Computed values

hexagonal ZrO (space group P-62m), Sb substituting for Zr (6-fold site), dopant: Sb, 11.1%; DFT-HSE06; mean density of states in a window of roughly ±0.4 eV centred on EF 0.135 states/eV per atom
cubic Mn2CoAl (space group F-43m), [110], [001] shear strain component = +3%; DFT-PBEsol (remark: doubtful); lowest q = 0 optical phonon frequency ν_opt (minus sign if imaginary) 247.7 1/cm
orthorhombic ordered Mg0.5Hg0.25Zn0.25Te0.5Se0.5 (space group Pmm2); DFT-PBEsol; theoretical electronic band gap 0.82 eV
cubic IrAl2 (space group Fm-3m); DFT-r2SCAN; theoretical electronic band gap 0.00 eV
orthorhombic BaMgC4 (space group Cmmm); HSE06+BSE; ground-state direct-exciton binding energy 0.620 eV; photon energy of the first optically allowed exciton resonance 2.999 eV; index of refraction n at a wavelength of 589 nm accounting for electron-hole attraction 1.981
tetragonal Zn5AuCu2 (space group I4/mmm); MACE-MPA-0 (machine-learned potential); compression modulus 101 GPa
Hf3ZrO8 (space group R-3m), at 5 GPa; DFT-r2SCAN; me* 1.21 mₑ
monoclinic NaH3Se2O6 (space group P2_1/c); DFT-PBEsol; average volume per atom 11.7 Å³/atom
wadsleyite (Mg2SiO4) (space group Imma), N substituting for O, 8h site at (0, 0.01, 0.26); DFT-HSE06; (+1/0) defect level above the top of the valence band 1.25 eV; donor ionization energy (+1/0) 5.38 eV; acceptor ionization energy (0/-1) 2.88 eV; (0/-1) defect level below the bottom of the conduction band 3.75 eV
CaAg2V4O12 (space group P4/nbm); DFT-r2SCAN; avg. on-site spring constant k of Ag 61 N/m; avg. on-site spring constant k of Ca 100 N/m; avg. on-site spring constant k of V 739 N/m; avg. on-site spring constant k of O 241 N/m
orthorhombic Sc3Fe (space group Immm); DFT-r2SCAN (remark: With all its spins parallel, the crystal lies 36 meV per spin above this order in r2SCAN, which is far more than in the model. So its spins don't follow the model, and none of these values can be relied on); Néel point 232 K; mean-field transition temperature TMF 646 K; Curie-Weiss temperature θCW 545 K
chalcopyrite ZnGeAs2, p-type transport; r²SCAN+SOC (remark: The undoped crystal's own electrons and holes change the coefficient by 10 μV/K or more up to 10¹⁹ per cm³ at 900 K, and the second set's often at heavier doping and lower temperature too. Those values hang on the gap, and on giving electrons and holes the same relaxation time. r2SCAN usually makes a gap too narrow. HSE06 gives these bands a gap of 0.96 eV); Seebeck coefficient at 300 K and a carrier concentration of 1e+18 cm⁻³ 391 μV/K; Seebeck coefficient at 300 K and a carrier concentration of 1e+19 cm⁻³ 220 μV/K; Seebeck coefficient at 300 K and a carrier concentration of 1e+20 cm⁻³ 97 μV/K; Seebeck coefficient at 300 K and a carrier concentration of 1e+21 cm⁻³ 38 μV/K